Simulation summary

We ran r²SCAN on Y5Ir19P12 (yttrium iridium phosphide) in P-62m and found that its formation energy per atom is -0.9 eV atom⁻¹.